Calculated properties

Compound & Symmetry & Method & Result \\
\hline
SnGeSi4 & Imm2 & DFT-r2SCAN & conventional cell volume (Z = 2) 272.4 Å³ \\
tetragonal PaLiN2 & I41/amd & optB86b-vdW & cell volume (Z = 4) 222.6 Å³ \\
tetragonal Ca5Sb2OTe & P4/mmm & r²SCAN+rVV10 & cell volume (Z = 1) 242.8 Å³ \\
rhombohedral Ir3MgSi7 & R-3c & DFT-r2SCAN & unit cell volume (hexagonal axes) 976.1 Å³; number of formula units Z 6; volume per atom 14.79 Å³ \\